Computed values

r2SCAN+rVV10 shifted to the HSE06 gap gives Rb2Hg3Cl8 [C2/m] a refractive index at 589 nm (at 29° from a) of 1.71, a refractive index at 589 nm (along b) of 1.78 and a refractive index at 589 nm (at 46° from c) of 1.91.